First-principles data

Formula, Symmetry, Theory, Remark, Net moment [μB per formula unit]
Hf5Zr3N2, Ibam, r²SCAN, -, 0.4
full-Heusler MnPd2Ge, -, HSE, -, 4.54
N4H9I3, No. 160, r2SCAN+D4, -, 0.00
cubic calcium ruthenium trioxide, -, r²SCAN, -, 0.00
CoMn, No. 221, LDA, -, 3.97
BeScBr, No. 164, r2SCAN+rVV10, -, 0.00
CrTeBr, No. 12, HLE17, another spin order may be lower, 3.00
YPtGe, No. 194, r²SCAN, -, 0.00